First-principles data

compound & symmetry & functional & energy above hull [meV/atom] & cohesive energy [eV/atom] & density [g/cm³] \\
\hline
Cr2Sr5N6 & C2/c, no. 15 & r2SCAN & 67 & 4.40 & 4.70 \\
C26H46Si2 & P-1, no. 2 & r²SCAN+rVV10 & 115 & 4.39 & 1.11 \\
Zn2CuAsO6 & C2/c, no. 15 & r2SCAN & 49 & 3.95 & 5.81 \\
CdRbB3O6 & C2/c, no. 15 & r2SCAN & 11 & 5.74 & 3.61 \\